According to DFT-PBEsol, LiHf<sub>2</sub>Ge<sub>2</sub> (P4/mbm, no. 127) has a heat of formation of -0.6 eV atom⁻¹.

At the r2SCAN+U level, Rb<sub>4</sub>Cu<sub>2</sub>HgO<sub>4</sub> (P2<sub>1</sub>/c, no. 14) shows a magnetization M of 0.0 μ_B/atom.

At the DFT-r2SCAN level, IrAuSn<sub>2</sub> (P-3m1, no. 164) shows a SC gap of 0.090 meV, a superconducting London penetration depth of 37 nm, a superconducting coherence length of 1500 nm, an electronic specific heat coefficient γ including electron-phonon enhancement of 5.4 mJ/(K² mol of formula units), a N(E<sub>F</sub>) for both spins of 0.38 per eV per atom and an intraband plasma frequency Ω<sub>p</sub> of 6.5 eV.

According to DFT-r2SCAN, Ru5AlGe4 (P4/mmm) has an unscreened Drude ħω_p of 5.97 eV, a lowest unscreened intraband plasma energy over electric-field directions of 4.88 eV, a lowest plasmon energy ħω_pl of 22.81 eV, a solar absorptance of an opaque sample of 44 %, a visible light transmission (VLT) through a 10 nm film of 28 % and a width of the hyperbolic frequency range of 0.00 eV.